Computed values

Task: estimate the r2SCAN+rVV10 result for NiAl (110) in contact with CaO (001).
Answer: equilibrium interfacial distance d0 2.48 Å

Task: estimate the r2SCAN+rVV10 result for Ta (110) in contact with Ca-terminated CaZrO3 (010).
Answer: equilibrium interfacial distance d0 2.35 Å

Q: What does r2SCAN+rVV10 give for Pt (001) in contact with baddeleyite-structured ZrO2 (001)?
A: The equilibrium interfacial distance d0 is 1.51 Å.

Task: estimate the r2SCAN+rVV10 result for Sc (0001) in contact with LaInO3 (001) (remark: the interface didn't stay intact).
Answer: equilibrium interfacial distance d0 -0.53 Å

Task: estimate the r2SCAN+rVV10 result for Fe (110) in contact with corundum-structured Ga2O3 (11−20).
Answer: equilibrium interfacial distance d0 1.63 Å

Task: estimate the r2SCAN+rVV10 result for Nb (110) in contact with polar orthorhombic hafnia-structured HfO2 (110).
Answer: equilibrium interfacial distance d0 1.51 Å

Q: What does r2SCAN+rVV10 give for Mo (110) in contact with Ta2O5 (100)?
A: The equilibrium interfacial distance d0 is 1.74 Å.

Task: estimate the r2SCAN+rVV10 result for Na (110) in contact with Li-terminated LiAlO2 (101).
Answer: equilibrium interfacial distance d0 1.27 Å

Task: estimate the r2SCAN+rVV10 result for Ag (111) in contact with BaO-terminated BaZrO3 (001).
Answer: equilibrium interfacial distance d0 2.86 Å

Q: What does r2SCAN+rVV10 give for Ir (001) in contact with rutile-structured GeO2 (110)?
A: The equilibrium interfacial distance d0 is 1.78 Å.

Q: What does r2SCAN+rVV10 give for Nb (110) in contact with BeO (10−10)?
A: The equilibrium interfacial distance d0 is 2.37 Å.

Task: estimate the r2SCAN+rVV10 result for Re (0001) in contact with ZrSiO4 (100).
Answer: equilibrium interfacial distance d0 2.08 Å

Task: estimate the r2SCAN+rVV10 result for Pd (001) in contact with β-gallia-structured Al2O3 (100).
Answer: equilibrium interfacial distance d0 2.37 Å